Calculated properties

r²SCAN+D3(BJ) run on BrHIY (space group R3m), isolated sheet, 1 layer finished: cleaving energy = 0.23 J m-2
SevenNet-0 (machine-learned potential) run on IrCu5 intermetallic (space group Cmmm) finished: mean atomic volume = 12.3 Å³/atom
r2SCAN meta-GGA run on BaPd2Si2 (barium palladium silicide) (space group Cmcm), (110)-oriented surface, terminated by 2 Si, with BaPd2 beneath finished: direction-averaged surface stress (tensile positive) = 1.0 N/m
DFT (PBEsol) run on ordered Hf0.5Zr0.5NbSi (space group I4mm) finished: elastic stiffness coefficient c33 = 342.9 GPa, elastic stiffness coefficient c44 = 86.97 GPa, ν_VRH = 0.329
r2SCAN meta-GGA run on bazirite (BaO9Si3Zr) finished: Ba 5p orbital occupancy per atom = 5.9, occupied Ba 5p band center relative to the valence band maximum = -10.40 eV, Zr 4d orbital occupancy per atom = 1.7, occupied Zr 4d band center relative to the valence band maximum = -3.23 eV, Si 3p orbital occupancy per atom = 0.9, occupied Si 3p band center relative to the valence band maximum = -4.24 eV
r2SCAN meta-GGA run on B2 CuSc (space group Pm-3m) finished: mean phonon frequency ⟨ω⟩ for Sc atoms = 188 cm^-1, mean phonon frequency ⟨ω⟩ for Cu atoms = 104 cm^-1
r2SCAN meta-GGA run on Ga4B6O15 (space group R3), at 300 K finished: frequency at 50% cumulative lattice thermal conductivity for 100 nm grains = 79 cm^-1, frequency at 90% cumulative lattice thermal conductivity for 100 nm grains = 176 cm^-1
r2SCAN meta-GGA run on ScTaPt2Sn2 intermetallic (space group Pmn21) finished: size of the Ta NMR quadrupolar coupling C_Q = 336 MHz, maximum tantalum nuclear quadrupole resonance (NQR) frequency = 68.3 MHz
r2SCAN meta-GGA run on Hf3O8Si (space group P-43m) finished: mean atomic volume = 10.4 Å³/atom
the study of doping limits (r²SCAN, against HSE06's band edges) run on AgPS (space group Pbcn) finished: p-type Fermi-level pinning energy above the valence-band maximum = -0.65 eV, CBM energy minus n-type Fermi-level pinning energy = 0.928 eV
r²SCAN+U+rVV10 run on Br2Cl2MnTl2 (space group C2/m) finished: formation energy from the elements = -1.21 eV/atom
r²SCAN+U run on V2O5 (vanadium oxide) (space group P212121) finished: elastic shear modulus = 33 GPa, Young's modulus (Y) = 75 GPa